DFT results

According to r²SCAN+rVV10 and r²SCAN, BeH4P2O4 in P41212, no. 92 (remark: signs depend on the cell's orientation) has a d14 of 1.8 pC/N.
At the r²SCAN level, Na3B3O8H4 in Cc, no. 9 (remark: signs depend on the cell's orientation) shows a d11 of -2.8 pC/N, a d12 of 3.7 pC/N, a d13 of -10.0 pC/N, a d15 of -1.0 pC/N, a d24 of -0.8 pC/N and a d26 of -8.6 pC/N.
At the r²SCAN level, gold gallium sulfide (AuGaS2) in Cc, no. 9 (remark: signs depend on the cell's orientation) shows a d31 of 0.4 pC/N, a d32 of 2.7 pC/N, a d33 of -1.9 pC/N and a d35 of -1.2 pC/N.